Calculations on La₄In₂O (space group I4/mmm) with LDA yield a volume of the unit cell of 389.5 Å³ and a number of atoms in the cell of 14.
With r2SCAN, we obtain for Sc7Ti4N12 (space group P-1) a volume of the unit cell of 253.2 Å³ and a number of atoms in the cell of 23.
With PBEsol, we obtain for AgCd₂GaS₄ (space group Pm) a volume of the unit cell of 185.5 Å³, a number of formula units Z of 1 and a volume per atom of 23.19 Å³.
Calculations on Fe₇Co₂ (space group P3̄m1) with PET-OMat-S (machine-learned potential) yield a volume of the unit cell (9 atoms) of 103.5 Å³ and a volume per atom of 11.50 Å³.
Calculations on Y₄Pd₃Si (space group Pmm2) with r²SCAN+rVV10 yield a volume of the unit cell of 178.0 Å³ and a number of formula units Z of 1.
With PET-MAD-S 1.6 (machine-learned potential), we obtain for rocksalt VC (space group Fm3̄m) a volume of the unit cell of 71.18 Å³, a number of atoms in the cell of 8 and a volume per atom of 8.898 Å³.
Calculations on Y₄Cu₂Ga₅ (space group P2/m) with r2SCAN yield a volume of the unit cell of 227.1 Å³ and a number of atoms in the cell of 11.
With PET-MAD-S 1.6 (machine-learned potential), we obtain for Ti₂NbMo₃ (space group C2/m) a volume of the unit cell (12 atoms) of 197.1 Å³.
Calculations on LuNiZn₄ (space group P6̄m2) with r2SCAN yield a volume of the unit cell of 91.75 Å³ and a number of atoms in the cell of 6.
Calculations on HfZr₂TiSi₄O₁₆ (space group P4̄m2) with r2SCAN yield a volume of the unit cell of 254.4 Å³ and a number of atoms in the cell of 24.
With r²SCAN+rVV10, we obtain for T2-MgAl₂C₂ a volume of the unit cell (Z = 1) of 56.75 Å³ and a volume per atom of 11.35 Å³.
Calculations on Cu₂CdGeTe₄ (space group I4̄2m) with PET-MAD-S 1.6+D3(BJ) (machine-learned potential) yield a volume of the unit cell (16 atoms) of 450.2 Å³.
Calculations on KBa₃VSb₄ (space group P4̄3n) with r2SCAN yield a volume of the unit cell of 2883 Å³ and a number of atoms in the cell of 72.
With r2SCAN, we obtain for Fe₂CoIr₆ (space group P3̄1m) (remark: doubtful) a volume of the unit cell of 121.5 Å³ and a number of atoms in the cell of 9.
Calculations on fluorite-type HgF₂ with r2SCAN yield a volume of the unit cell of 170.8 Å³, a number of formula units Z of 4 and a volume per atom of 14.23 Å³.
With r2SCAN, we obtain for InBiGaAlSb₄ (space group Aem2) a volume of the unit cell (32 atoms) of 1093 Å³.
Calculations on CuIr₂Sn₂ (space group C2/m) with SevenNet-l3i5 (machine-learned potential) yield a volume of the unit cell (Z = 2) of 184.9 Å³.
Calculations on CuZnO₂ (space group I4̄2d) with PBEsol yield a volume of the unit cell of 184.7 Å³, a number of atoms in the cell of 16 and a volume per atom of 11.54 Å³.
Calculations on Ag₄CuZn₅ (space group P4/mmm) with r2SCAN yield a volume of the unit cell of 148.9 Å³ and a number of formula units Z of 1.
With r2SCAN, we obtain for Ag₆Sn (space group R3̄m) a volume of the unit cell (hexagonal axes, 21 atoms) of 383.2 Å³.
Calculations on Li₄LaGe₂ (space group R3̄m) with r²SCAN+rVV10 yield a volume of the unit cell (hexagonal axes) of 407.8 Å³ and a number of atoms in the cell of 21.
With r²SCAN+rVV10, we obtain for KCu₂NbSe₄ (space group Ama2) a volume of the unit cell (32 atoms) of 808.6 Å³ and a volume per atom of 25.27 Å³.
Calculations on HgCd₃Zn₂Te₂Se₄ (space group P4̄m2) with r²SCAN+rVV10 yield a volume of the unit cell of 340.0 Å³ and a number of atoms in the cell of 12.
Calculations on YLuGe₂O₇ (space group C2) with AM05 yield a volume of the unit cell (22 atoms) of 305.6 Å³.